Calculations on tetragonal MnIr4 (space group I4/m) with AM05 (remark: not the ground state) yield a magnetic moment of 2.83 μB per formula unit.
Calculations on tetragonal CsAgCl2 with GGA-PBEsol yield a total magnetic moment of 0.00 μB per formula unit.
With r2SCAN0, we obtain for Ca(IO3)2·H2O (space group P21/c) a total magnetic moment of 0.00 μB per formula unit.
With r²SCAN, we obtain for monoclinic Cs3PO3S (space group P21/m) a total spin moment of 0.00 μB/formula unit.